Simulation summary

compound, symmetry, theory, result
orthorhombic ordered CGe0.4Si0.6, Imm2, DFT (PBEsol), volume of the unit cell (20 atoms) 236.7 Å³
orthorhombic AgIn2Au, Cmmm, PET-OMat-S (machine-learned potential), volume of the unit cell (Z = 2) 175.9 Å³
SrMg5Sn3, P4/mmm, DFT (r2SCAN), cell volume V (9 atoms) 232.2 Å³
tetragonal BaWSiN4, I-4, hybrid DFT (HSE06), volume of the unit cell (14 atoms) 251.2 Å³
VNiSi, Pnma, AM05, unit cell volume 141.9 Å³; number of atoms in the cell 12
rhombohedral FeCo2Pt4, R-3m, DFT (PBEsol), volume of the unit cell (hexagonal axes) 283.6 Å³; number of atoms in the cell 21; volume per atom 13.51 Å³
ZrSnSe3, R-3, rev-vdW-DF2, volume of the conventional unit cell (hexagonal axes) 832.2 Å³; number of formula units Z 6
triclinic RbRa2Fe2F9, P1, r2SCAN+U, unit cell volume (14 atoms) 219.8 Å³
rhombohedral Sr3Cu2AgAs3, R32, PET-OMat-S (machine-learned potential), unit cell volume (hexagonal axes) 645.8 Å³; number of formula units Z 3
monoclinic AgPt3Au2, C2, DFT (r2SCAN), volume of the conventional unit cell (Z = 2) 195.2 Å³
tetragonal ScTa, P4/mmm, SCAN, volume of the unit cell 39.31 Å³; number of formula units Z 1
monoclinic LaLu5Al2O12, Cm, DFT (PBE), unit cell volume (40 atoms) 528.9 Å³
orthorhombic Fe3Co3Ni2, Fmmm, DFT (PBEsol), volume of the conventional unit cell 342.6 Å³; number of formula units Z 4
rhombohedral SrSc2SnO6, R32, rigid-ion Morse (force field), "unit cell volume (hexagonal axes, Z = 3) 384.0 Å³"
tetragonal USb2, P4/nmm, DFT-LDA, unit cell volume (Z = 2) 150.8 Å³
GeC3O8, C2, DFT (PBEsol), cell volume V (24 atoms) 212.6 Å³
rhombohedral Zr2Ti2C3, R-3m, HISS, "unit cell volume (hexagonal axes, 21 atoms) 275.6 Å³; volume per atom 13.12 Å³"
Ca6Cu2Sn2Se9, R-3m, DFT (r2SCAN), volume of the conventional unit cell (hexagonal axes) 1412 Å³; number of formula units Z 3
inverse spinel NiFe2O4, Imma, PBE+U, cell volume 302.4 Å³; number of formula units Z 4
NaS, R3m, PET-MAD-S 1.6 (machine-learned potential), unit cell volume (hexagonal axes) 268.6 Å³; number of atoms in the cell 12
monoclinic Sr2Si3O8, C2/m, hybrid DFT (HSE06), unit cell volume 293.3 Å³; number of formula units Z 2
wurtzite GaP, P63mc, PET-OMat-S (machine-learned potential), volume of the unit cell (4 atoms) 83.62 Å³
hexagonal ZrTcSi, P-62m, DFT (r2SCAN), unit cell volume 144.0 Å³; number of formula units Z 3; volume per atom 16.00 Å³
IrCu7, P4/mmm, DFT (r2SCAN), volume of the conventional unit cell 94.88 Å³; number of formula units Z 1